Computed values

Within PET-OMAD-S (machine-learned potential), rhombohedral Al2PAs (space group R3m, No. 160) is found to have a volume of the conventional unit cell (hexagonal axes, 12 atoms) of 259.6 Å³.

hexagonal HgNbTe2 (space group P-6m2, No. 187) was studied in r2SCAN+rVV10, where its volume of the conventional unit cell (4 atoms) equals 114.2 Å³.

orthorhombic Co4HfTiGe4 (space group Cmmm, No. 65) was studied in r²SCAN, where its volume of the conventional unit cell equals 280.4 Å³ and its number of atoms in the cell equals 20.

Within DFT-LDA, ZrPtSe4 (space group C2/m) is found to have a volume of the conventional unit cell of 260.6 Å³ and a number of atoms in the cell of 12.

Within r²SCAN, AuBiAs (space group P3m1) is found to have a volume of the conventional unit cell of 70.68 Å³ and a number of atoms in the cell of 3.

Within GGA-PBE, rhombohedral RhCo (space group R-3m, No. 166) is found to have a volume of the conventional unit cell (hexagonal axes) of 76.80 Å³, a number of atoms in the cell of 6 and a volume per atom of 12.80 Å³.

Within SevenNet-0+D3(BJ) (machine-learned potential), trigonal W2MoS2Se2Te2 (space group P3m1, No. 156) is found to have a volume of the conventional unit cell (Z = 1) of 187.7 Å³.

monoclinic La2SbSe (space group C2/m, No. 12) was studied in MS-PBEl, where its volume of the conventional unit cell equals 252.6 Å³ and its number of atoms in the cell equals 8.

hexagonal TiNbGaN (space group P-6m2, No. 187) was studied in r²SCAN, where its volume of the conventional unit cell (8 atoms) equals 107.5 Å³.

Within rVV10, CuC2N3 (space group Cmcm) is found to have a volume of the conventional unit cell (24 atoms) of 320.0 Å³.

monoclinic Ta2WCN2 (space group Pm, No. 6) was studied in PET-MAD-S 1.6 (machine-learned potential), where its volume of the conventional unit cell (6 atoms) equals 68.21 Å³.

cubic Al3InN4 (space group P-43m, No. 215) was studied in N12, where its volume of the conventional unit cell equals 90.05 Å³ and its number of formula units Z equals 1.

cubic Co7Sn (space group Fm-3m, No. 225) was studied in GGA-PBEsol, where its volume of the conventional unit cell equals 366.3 Å³ and its number of formula units Z equals 4.

tetragonal ScHfCu (space group P4/nmm, No. 129) was studied in GGA-PBEsol, where its volume of the conventional unit cell equals 111.7 Å³, its number of formula units Z equals 2 and its volume per atom equals 18.62 Å³.

monoclinic PdAuSn6Bi2 (space group C2, No. 5) was studied in MACE-MPA-0 (machine-learned potential), where its volume of the conventional unit cell (20 atoms) equals 532.0 Å³.

tetragonal LaAu2Li2 (space group I4/mmm, No. 139) was studied in AM05, where its volume of the conventional unit cell equals 204.6 Å³ and its number of atoms in the cell equals 10.

MgHfZn (space group P4/nmm) was studied in MACE-MPA-0 (machine-learned potential) (remark: doubtful: it relaxed to a cell whose proportions differ from the given one's by over 8%), where its volume of the conventional unit cell (Z = 2) equals 116.8 Å³ and its volume per atom equals 19.46 Å³.

Ta2NbN3 (space group P-62m) was studied in GGA-PBE, where its volume of the conventional unit cell equals 69.19 Å³ and its number of atoms in the cell equals 6.

MoAu5 (space group P-3m1) was studied in GGA-PBE, where its volume of the conventional unit cell equals 105.6 Å³, its number of formula units Z equals 1 and its volume per atom equals 17.60 Å³.

Within r²SCAN, tetragonal LaCu2SnSb (space group P4/nmm, No. 129) is found to have a volume of the conventional unit cell of 215.3 Å³ and a number of formula units Z of 2.

monoclinic Sr2AgZn (space group Pm, No. 6) was studied in r²SCAN, where its volume of the conventional unit cell equals 126.5 Å³ and its number of formula units Z equals 1.

Within HSE, β-cristobalite SiO2 (space group I-42d, No. 122) is found to have a volume of the conventional unit cell (Z = 4) of 185.9 Å³.

Within r2SCAN-L, VAu4 (space group I4/mmm) is found to have a volume of the conventional unit cell of 170.6 Å³ and a number of atoms in the cell of 10.

tetragonal La2Rh3CuAl4 (space group P-4m2, No. 115) was studied in r²SCAN, where its volume of the conventional unit cell equals 188.6 Å³ and its number of formula units Z equals 1.